{"formula": "PbBiO2F", "sg": "P2_1/m", "case": "+1.5% uniaxial strain along [001]", "xc": "DFT-PBEsol", "energy relative to the unstrained structure [meV per atom]": 0.442, "tension-positive uniaxial stress [GPa]": 0.495}
{"formula": "α-zinc pyrovanadate", "case": "-1.5% uniaxial strain along [001], other dimensions held", "xc": "DFT-PBEsol", "minimum optical phonon frequency ω_min at the Γ point (imaginary modes negative) [cm^-1]": 68.08, "⟨ε_∞⟩": 4.520, "static refractive index n(0) averaged over directions": 2.126}
{"formula": "ScAlN2", "sg": "Pmc21", "xc": "DFT-HSE06", "strong-absorption edge at α = 10 × 10⁴ cm⁻¹ [eV]": 4.176, "reflectance R at λ = 589 nm [%]": 18.09, "refractive index n (λ = 589 nm)": 2.481, "extinction coefficient at 589 nm": 0.000, "refractive index n (λ = 193 nm)": 3.027, "extinction coefficient at 193 nm": 1.175}
{"formula": "Pm-3m Sr3SnO(110)/Pm-3m LaAlO3(110) stack", "xc": "r2SCAN+rVV10", "remark": "this method failed a lab check: work of separation", "ideal work of separation (W_sep) [J/m²]": 0.92}
{"formula": "thallium terbium sulfide (TlTbS2)", "sg": "R-3m", "xc": "DFT-HSE06", "remark": "4f levels left out", "calculated band gap [eV]": 2.1}
{"formula": "C8H14CuO12", "sg": "P2_1", "xc": "r2SCAN+rVV10", "G [GPa]": 10.8, "Young's modulus E [GPa]": 28.6, "Poisson's ratio (μ)": 0.32, "D_calc [g/cm³]": 2.03, "bulk modulus [GPa]": 23.0, "Ranganathan–Ostoja-Starzewski anisotropy index": 4.0}
{"formula": "film of Ama2 Sr2GeSe4(100) on Fd-3m Si(110)", "xc": "r2SCAN+rVV10 with HSE06 band edges", "VBO (film − the substrate) [eV]": -1.60, "CBO (film − the substrate) [eV]": -0.0786}
{"formula": "ordered Mg0.5Hg0.5SiP2", "sg": "I-4", "case": "Al_Si, site 2b at 0 0 0.5, in the growth that favours it most", "xc": "r2SCAN with HSE06 band edges", "energy of defect formation with the Fermi level at the gap centre [eV]": 0.66}
{"formula": "HgCd3", "sg": "Pm-3m", "case": "(110) surface", "xc": "DFT-r2SCAN", "electron work function [eV]": 4.0}
{"formula": "lanthanum zinc platinum oxide (La2ZnPtO6)", "sg": "C2/m", "xc": "DFT-HSE06", "calculated direct gap E_g^dir [eV]": 3.36, "calculated band gap in the presence of spin-orbit coupling [eV]": 3.40, "calculated direct band gap with SOC [eV]": 3.40}
{"formula": "In4As3S", "sg": "I-42m", "xc": "DFT-r2SCAN", "ω_p (E ∥ a) [eV]": 3.5, "plasma frequency ω_p along c [eV]": 3.2}
{"formula": "xenotime yttrium(III) phosphate", "sg": "I4_1/amd", "case": "La_Y, in the growth that favours it most", "xc": "r2SCAN with HSE06 band edges", "energy of defect formation with the Fermi level at the gap centre [eV]": 0.61}